First-principles data

| Crystal | Space group | Theory | Result |
|---|---|---|---|
| RbLiCeBr₆ | P3̄1c, #163 | r2SCAN+rVV10 | volume of the unit cell (18 atoms) 645.7 Å³; volume per atom 35.87 Å³ |
| Tl2SbBi | Ima2 | r2SCAN meta-GGA | cell volume (Z = 8) 1259 Å³; volume per atom 39.34 Å³ |
| ZnAsP | Cm, #8 | vdW-DF3-opt2 | unit cell volume 107.5 Å³; number of formula units Z 2 |
| PbBi2Fe2TiO9 | Cmm2 | r2SCAN+U | unit cell volume 402.0 Å³; number of atoms in the cell 30 |
| InZrAg | P6₃/mmc, #194 | r2SCAN meta-GGA | unit cell volume (6 atoms) 122.5 Å³ |
| W₇Cr | C2/m, #12 | RPBE | unit cell volume 250.5 Å³; number of atoms in the cell 16 |
| MgRh₂O₆ | P3̄1m, #162 | HSE06 hybrid DFT | conventional cell volume (9 atoms) 94.34 Å³ |
| Sr2MgH6 | P-3 | r2SCAN+rVV10 | unit cell volume 108.5 Å³; number of atoms in the cell 9 |
| LaAuAl₃ | I4mm, #107 | PET-OMat-S (machine-learned potential) | unit cell volume (10 atoms) 210.5 Å³; volume per atom 21.05 Å³ |
| GaSe | C2/m | r2SCAN+rVV10 | unit cell volume (Z = 12) 592.1 Å³; volume per atom 24.67 Å³ |
| cubic cesium tin iodide | Pm3̄m, #221 | PBEsol+D3(BJ) | volume of the unit cell (5 atoms) 218.2 Å³ |
| Zr₈O₂N₃ | C2/m, #12 | r2SCAN meta-GGA | unit cell volume 385.6 Å³; number of atoms in the cell 26; volume per atom 14.83 Å³ |
| ordered Zr₀.₅Ti₀.₅O₂ | C2/m, #12 | DFT (PBEsol) | volume of the unit cell 308.5 Å³; number of atoms in the cell 24 |
| ZrO2 | Pca21 | MACE-MPA-0 (machine-learned potential) | unit cell volume 141.8 Å³; number of formula units Z 4 |
| Bi₂SeTe₂ | C2/m, #12 | PET-OMAD-S+D3(BJ) (machine-learned potential) | volume of the conventional unit cell 298.2 Å³; number of atoms in the cell 10 |
| Ti3RuRh2 | P4/mmm | MS-B86bl | volume of the conventional unit cell 88.20 Å³; number of atoms in the cell 6 |
| antiperovskite Ti₃InC | Pm3̄m, #221 | vdW-DF2 | unit cell volume 81.36 Å³; number of formula units Z 1 |
| rhombohedral BiAlO₃ | - | DFT (PBEsol) | unit cell volume (hexagonal axes, Z = 6) 329.9 Å³; volume per atom 11.00 Å³ |
| Ti₆Ga₂O | P3̄m1, #164 | HISS | unit cell volume 129.9 Å³; number of atoms in the cell 9 |
| InNbO₃ | P2/c, #13 | DFT (PBEsol) | unit cell volume (Z = 8) 656.0 Å³; volume per atom 16.40 Å³ |
| Cu3Au5In | Imm2 | HSE06 hybrid DFT | conventional cell volume (Z = 2) 292.5 Å³ |
| PdGeF₆ | R3̄, #148 | r2SCAN+rVV10 | unit cell volume (hexagonal axes, Z = 3) 289.0 Å³ |
| Mg₃Cu₂H | I4/mmm, #139 | r2SCAN meta-GGA | volume of the conventional unit cell 170.6 Å³; number of atoms in the cell 12 |
| Ni2Pt2AlSi7 | Fmm2 | DFT (PBEsol) | cell volume 696.5 Å³; number of formula units Z 4; volume per atom 14.51 Å³ |